Computed values

HSE06 gives Mg6MnSe8 [Fm-3m] a theoretical band-gap energy of 0.69 eV.
r²SCAN gives CsRhGeSe2S2 [R3] a theoretical band-gap energy of 1.30 eV.
PBEsol gives ZnHfN2 [R-3m] a theoretical band-gap energy of 1.60 eV.
HSE06 gives Li2UV2Se6 [C2/m] a theoretical band-gap energy of 1.45 eV.
HSE06 gives Cd2PCl2 [P21/c] a theoretical band-gap energy of 2.32 eV.
PBEsol gives the tetragonal palladium(II) fluoride(001) surface (8.7 Å film) a theoretical band-gap energy of 0.00 eV.
HSE06 gives Ag2HgGeS3Te [Cm] a theoretical band-gap energy of 0.86 eV.
r²SCAN predicts that LaNi4Si4 [I4/m] has a theoretical band-gap energy of 0.00 eV.
DD-PBE0 predicts that SbN2F5 [Immm] has a theoretical band-gap energy of 10.30 eV.
HSE06+D3 gives C6H5NO3 [P2_1/m] (at 4 GPa) a theoretical band-gap energy of 3.49 eV.
r²SCAN gives Hf3GeO [Cmcm] (-1.2% uniaxial strain along [100]) a theoretical band-gap energy of 0.00 eV.
r²SCAN predicts that AgHg2PdF8 [P2/m] has a theoretical band-gap energy of 0.58 eV.
HSE06 predicts that Mn2CrO4 [P-1] has a theoretical band-gap energy of 2.31 eV.
HSE06 predicts that KCoVS3 [P21/m] has a theoretical band-gap energy of 1.18 eV.
HSE06 gives ludwigite-type Ni2MnO2(BO3) a theoretical band-gap energy of 2.72 eV.
HSE06 predicts that CdBe3S3Se [Pmm2] has a theoretical band-gap energy of 3.58 eV.
r²SCAN predicts that the Ga2AlBAs4(11-20) surface [R3m] (7.7 Å film) has a theoretical band-gap energy of 1.18 eV.
r2SCAN+SOC gives MnCo3Al2 [P4/mmm] a theoretical band-gap energy of 0.00 eV.
HSE06 gives CuNbO3F [P-1] a theoretical band-gap energy of 4.03 eV.
HSE06 predicts that Na2Mo2O5(SeO3)2 [C2/c] has a theoretical band-gap energy of 3.92 eV.
HSE06 gives Ga4GeAs2Se [I-42m] a theoretical band-gap energy of 1.20 eV.
HSEsol gives diniobium carbide [P-3m1] (+1.2% shear strain between [1-100] and [11-20]) a theoretical band-gap energy of 0.00 eV. In the lab, unstrained NbC0.5 (alloy, orthorhombic) shows a band gap of 0 eV (a metal, no gap).
HSE06 gives SrPdBr6 [R-3] a theoretical band-gap energy of 1.87 eV.
r2SCAN+rVV10 predicts that nitryl fluoride [P2_1/c] has a theoretical band-gap energy of 4.88 eV.